First-principles data

1. Rb<sub>2</sub>Li<sub>3</sub>I<sub>5</sub> (#12): r2SCAN+rVV10 shifted to the HSE06 gap energy at which direct absorption first reaches 1 per micrometre 5.09 eV, calculated absorption onset relative to the band gap 0.12 eV, energy at which direct absorption first reaches 10 per micrometre 5.84 eV, direct contribution to the absorption coefficient at 589 nm 0.00 per μm, theoretical maximum power conversion efficiency of a 0.5 μm thick solar cell from direct absorption 0.0 %
2. Ra<sub>2</sub>MgF<sub>6</sub> (#139): r2SCAN shifted to the HSE06 gap energy at which direct absorption first reaches 1 per micrometre 8.58 eV, calculated absorption onset relative to the band gap 0.06 eV, energy at which direct absorption first reaches 10 per micrometre 9.74 eV, direct contribution to the absorption coefficient at 589 nm 0.00 per μm, theoretical maximum power conversion efficiency of a 0.5 μm thick solar cell from direct absorption 0.0 %
3. SrGa<sub>2</sub>Ge<sub>2</sub>O<sub>8</sub> (#14): r2SCAN shifted to the HSE06 gap energy at which direct absorption first reaches 1 per micrometre 5.50 eV, calculated absorption onset relative to the band gap 0.35 eV, energy at which direct absorption first reaches 10 per micrometre 6.05 eV, direct contribution to the absorption coefficient at 589 nm 0.00 per μm, theoretical maximum power conversion efficiency of a 0.5 μm thick solar cell from direct absorption 0.0 %
4. AgSb(SO<sub>4</sub>)<sub>2</sub> (#148): r2SCAN shifted to the HSE06 gap energy at which direct absorption first reaches 1 per micrometre 4.91 eV, calculated absorption onset relative to the band gap 0.16 eV, energy at which direct absorption first reaches 10 per micrometre 5.12 eV, direct contribution to the absorption coefficient at 589 nm 0.00 per μm, theoretical maximum power conversion efficiency of a 0.5 μm thick solar cell from direct absorption 0.0 %
5. CsNa(ClO3)2 (C2/c): r2SCAN shifted to the HSE06 gap energy at which direct absorption first reaches 1 per micrometre 7.03 eV, calculated absorption onset relative to the band gap 0.02 eV, energy at which direct absorption first reaches 10 per micrometre 7.36 eV, direct contribution to the absorption coefficient at 589 nm 0.00 per μm, theoretical maximum power conversion efficiency of a 0.5 μm thick solar cell from direct absorption 0.0 %
6. K<sub>3</sub>Be<sub>2</sub>PaO<sub>6</sub> (#164): r2SCAN shifted to the HSE06 gap energy at which direct absorption first reaches 1 per micrometre 5.19 eV, calculated absorption onset relative to the band gap 0.71 eV, energy at which direct absorption first reaches 10 per micrometre 5.37 eV, direct contribution to the absorption coefficient at 589 nm 0.00 per μm, theoretical maximum power conversion efficiency of a 0.5 μm thick solar cell from direct absorption 0.0 %
7. C<sub>6</sub>H<sub>10</sub>CdN<sub>4</sub>O<sub>8</sub>S<sub>2</sub> (#14): r2SCAN+rVV10 shifted to the HSE06 gap energy at which direct absorption first reaches 1 per micrometre 6.22 eV, calculated absorption onset relative to the band gap 0.25 eV, energy at which direct absorption first reaches 10 per micrometre 6.37 eV, direct contribution to the absorption coefficient at 589 nm 0.00 per μm, theoretical maximum power conversion efficiency of a 0.5 μm thick solar cell from direct absorption 0.0 %
8. RbLiScF<sub>5</sub> (#15): r2SCAN shifted to the HSE06 gap energy at which direct absorption first reaches 1 per micrometre 9.20 eV, calculated absorption onset relative to the band gap 0.10 eV, energy at which direct absorption first reaches 10 per micrometre 9.37 eV, direct contribution to the absorption coefficient at 589 nm 0.00 per μm, theoretical maximum power conversion efficiency of a 0.5 μm thick solar cell from direct absorption 0.0 %
9. KSr<sub>2</sub>RuO<sub>5</sub> (#71): r2SCAN shifted to the HSE06 gap energy at which direct absorption first reaches 1 per micrometre 2.86 eV, calculated absorption onset relative to the band gap 0.19 eV, energy at which direct absorption first reaches 10 per micrometre 2.92 eV, direct contribution to the absorption coefficient at 589 nm 0.00 per μm, theoretical maximum power conversion efficiency of a 0.5 μm thick solar cell from direct absorption 5.8 %
10. CaAu<sub>2</sub>F<sub>8</sub> (#124): r2SCAN shifted to the HSE06 gap energy at which direct absorption first reaches 1 per micrometre 4.76 eV, calculated absorption onset relative to the band gap 0.46 eV, energy at which direct absorption first reaches 10 per micrometre 6.54 eV, direct contribution to the absorption coefficient at 589 nm 0.00 per μm, theoretical maximum power conversion efficiency of a 0.5 μm thick solar cell from direct absorption 0.0 %
11. BaGd<sub>2</sub>ZnO<sub>5</sub> (#62): r2SCAN shifted to the HSE06 gap energy at which direct absorption first reaches 1 per micrometre 5.09 eV, calculated absorption onset relative to the band gap 0.52 eV, energy at which direct absorption first reaches 10 per micrometre 5.74 eV, direct contribution to the absorption coefficient at 589 nm 0.00 per μm, theoretical maximum power conversion efficiency of a 0.5 μm thick solar cell from direct absorption 0.0 %
12. C<sub>22</sub>H<sub>32</sub>Cl<sub>2</sub>Cu<sub>2</sub>N<sub>6</sub>O<sub>10</sub> (#2): r2SCAN+rVV10 shifted to the HSE06 gap energy at which direct absorption first reaches 1 per micrometre 3.23 eV, calculated absorption onset relative to the band gap 0.02 eV, direct contribution to the absorption coefficient at 589 nm 0.00 per μm, theoretical maximum power conversion efficiency of a 0.5 μm thick solar cell from direct absorption 0.9 %
13. AcBiTiO<sub>6</sub> (#163): r2SCAN shifted to the HSE06 gap energy at which direct absorption first reaches 1 per micrometre 3.43 eV, calculated absorption onset relative to the band gap 0.11 eV, energy at which direct absorption first reaches 10 per micrometre 3.93 eV, direct contribution to the absorption coefficient at 589 nm 0.00 per μm, theoretical maximum power conversion efficiency of a 0.5 μm thick solar cell from direct absorption 1.6 %
14. C10H15CaNO9P2 (P-1, #2): r2SCAN+rVV10 shifted to the HSE06 gap energy at which direct absorption first reaches 1 per micrometre 4.80 eV, calculated absorption onset relative to the band gap 0.19 eV, energy at which direct absorption first reaches 10 per micrometre 5.04 eV, direct contribution to the absorption coefficient at 589 nm 0.00 per μm, theoretical maximum power conversion efficiency of a 0.5 μm thick solar cell from direct absorption 0.0 %
15. LaPdSbO6 (P312): r2SCAN shifted to the HSE06 gap energy at which direct absorption first reaches 1 per micrometre 3.70 eV, calculated absorption onset relative to the band gap 0.15 eV, energy at which direct absorption first reaches 10 per micrometre 3.96 eV, direct contribution to the absorption coefficient at 589 nm 0.00 per μm, theoretical maximum power conversion efficiency of a 0.5 μm thick solar cell from direct absorption 0.7 %
16. rhombohedral BaCeO<sub>3</sub>: r2SCAN shifted to the HSE06 gap energy at which direct absorption first reaches 1 per micrometre 4.47 eV, calculated absorption onset relative to the band gap 0.34 eV, energy at which direct absorption first reaches 10 per micrometre 4.65 eV, direct contribution to the absorption coefficient at 589 nm 0.00 per μm, theoretical maximum power conversion efficiency of a 0.5 μm thick solar cell from direct absorption 0.0 %